DFT results

With r2SCAN+rVV10, we obtain for C9H12O5 in P-1 a me* of 4.80 m_0. With r2SCAN+SOC, we obtain for CaSn2Se3 in P-3m1 a me* of 0.17 m_0. Calculations on C6H5FN2 in P-1 with rVV10 (remark: doubtful) yield a me* of 5.07 m_0. With HSE06, we obtain for davemaoite (calcium metasilicate) in Pm-3m a me* of 0.37 m_0. With r2SCAN, we obtain for Ca2AuP in R3m a me* of 0.48 m_0. With MS0, we obtain for CsYSe2 in P-3m1 a me* of 0.53 m_0. Calculations on CsRbAg2Br4 in P4/mmm with r2SCAN+rVV10 yield a me* of 0.34 m_0. With r2SCAN, we obtain for Cu6Si2O7 in P2/c a me* of 1.07 m_0. Calculations on C2H6Cd in P21/c with r2SCAN+rVV10 yield a me* of 1.70 m_0. Calculations on Pb3CdS4 in Pmn21 with r2SCAN yield a me* of 0.36 m_0. Calculations on C4H6I2N2Zn in Cmcm (pressure: 8 GPa) with rVV10 (remark: doubtful: two programs disagree under rVV10) yield a me* of 1.03 m_0. Calculations on CFN in Imm2 (pressure: 1 GPa) with mTASK yield a me* of 0.94 m_0. With r2SCAN+rVV10, we obtain for TeS in P212121 a me* of 0.73 m_0. Calculations on In4GaP4As in I-4m2 with r2SCAN yield a me* of 0.07 m_0. Calculations on Ca4BiS2Cl in I4/mmm with PBEsol (remark: doubtful) yield a me* of 0.40 m_0. Calculations on BaPtV2O8 in P-3 with r2SCAN yield a me* of 4.10 m_0.